Ba₅B₄TeO₁₄ [P4/mnc] by r2SCAN => magnetic moment 0.00 μB per formula unit
NiFe₃N [Pm3̄m] by r2SCAN => net moment per formula unit 8.87 μB
NpP2O6F2 [C2/m] by r2SCAN+rVV10 => net magnetic moment 0.00 μB/formula unit
Mo₃Nb₃Te₈ [R3] by r2SCAN+rVV10 => magnetic moment per formula unit 0.00 μB
AlRuCo₃Ti₃ [C222₁] by PBEsol (remark: another spin order may be lower) => total magnetic moment 1.66 μB per formula unit
SnLi₄Te₄ [Cmcm] by HSEsol => magnetic moment per formula unit 0.00 μB
V₃Se₄ [C2/m] by PBEsol (remark: other calculations of this phase find no net moment) => net magnetic moment per formula unit 1.92 μB
SmPd2Au3 [Imm2] by LDA (remark: 4f moments left out) => net moment 0.00 μB/formula unit
C₂H₂₀CuLi₂N₆O₂₂P₆ [P1̄] by r2SCAN+U+rVV10 => magnetic moment per formula unit 1.00 μB
InCoMn₂N [P4/mmm] by SCAN (remark: other calculations of this phase find no net moment) => total magnetic moment 7.69 μB/formula unit
Cs2CuHCl6 [I4/mmm] by r2SCAN+rVV10 => magnetic moment per formula unit 0.00 μB
PdHf₂N [P4/nmm] by r2SCAN => magnetic moment per formula unit 0.00 μB
BiCaBr₂ [R3̄m] by r2SCAN+rVV10 => magnetic moment 0.00 μB/formula unit
RbMnRhAs2 [I-4m2] by r2SCAN => net magnetic moment 0.00 μB per formula unit
Cu₂CoPbO₄ [P4/mmm] by PBEsol+SOC (remark: another spin order may be lower) => total spin moment 1.74 μB per formula unit
Be₂NaKP₂ [P2₁/m] by r2SCAN => magnetic moment 0.00 μB/formula unit